At the BEEF-vdW, on RPBE's structures level, a (010)-oriented orthorhombic WCr surface (Cmmm, No. 65) shows a ΔE_ads of O* (DFT, BEEF-vdW) of -2.10 eV, a ΔE_ads of N* (DFT, BEEF-vdW) of -2.11 eV and a ΔE_N* − ΔE_O* from BEEF-vdW of -0.01 eV.